| Compound | Symmetry | Case | Theory | Remark | Result |
|---|---|---|---|---|---|
| Dy6Co2Ga | Immm | - | DFT (r2SCAN) | - | number of electrons in occupied 5d states per Dy atom 2.1; occupied Dy 5d band center relative to the Fermi level -1.53 eV; number of electrons in occupied 3d states per Co atom 7.9; occupied Co 3d band center relative to the Fermi level -1.67 eV; number of electrons in occupied 4s states per Ga atom 1.2; occupied Ga 4s band center relative to the Fermi level -6.21 eV |
| T-yttrium tantalate | I41/a | Vac_Y center | hybrid DFT (HSE06) | further charges may be stable | transition level ε(−3/−1) measured from the VBM 1.26 eV; transition level ε(−3/−1) measured down from the CBM 4.79 eV |
| C20H10CoN12 | P-1 | - | r2SCAN+rVV10 | - | splitting between the top valence band and the next same-spin band 0.25 eV |
| Ti12MoSn3 | Pmmm | - | DFT (r2SCAN) | - | EFG tensor eigenvalue V_zz for Mo 10.8 ×10²¹ V/m²; asymmetry parameter of the electric field gradient at Mo 0.07; magnitude of e²qQ/h at the Mo site 5.75 MHz; highest ν_NQR(Mo) 1.72 MHz |
| BaEuAl4O8 | P-31m | 151Eu Mössbauer spectrum | DFT (r2SCAN) | - | isomer shift at Eu nuclei (EuF3 standard) -14.2 mm/s; quadrupolar coupling constant at the Eu nucleus -15.29 mm/s; EFG tensor eigenvalue V_zz for Eu -12.2 ×10²¹ V/m²; asymmetry parameter of the electric field gradient at Eu 0.00 |
| LaTiAlGe2 | I-4m2 | neutral Vac_Ti center, simulation box of 25 atoms | hybrid DFT (HSE06) | - | N(E) within ~0.4 eV of E_F 0.466 states/eV per atom |
| potassium thiotellurite (K2TeS3) | P21/c | - | r2SCAN+rVV10 | - | theoretical energy gap 2.6 eV |
| SrMgSbF | P4/nmm | F_Sb center, under the most favorable growth conditions for the defect | r2SCAN with HSE06 band edges | - | E_f(q = +1, E_F = E_VBM) 0.83 eV; E_f(q = 0, E_F = E_VBM) 1.74 eV; E_f(q = -1, E_F = E_VBM) 3.55 eV; E_f(q = -2, E_F = E_VBM) 5.89 eV |